{"formula": "ZnIn2Ga9", "sg": "P4/mmm", "xc": "r2SCAN meta-GGA", "energy above hull [meV/atom]": 119, "cohesive energy [eV/atom]": 2.54, "states at Fermi level [per eV per atom]": 0.39, "unenhanced Sommerfeld coefficient [mJ/(mol K²)]": 11.2, "density [g/cm³]": 6.56}
{"formula": "VW3Se8", "sg": "Pmm2", "case": "-1.5% biaxial strain in the (010) plane", "xc": "PBEsol+DMFT", "electronic heat capacity coefficient γ [mJ/(mol K²)]": 8.18}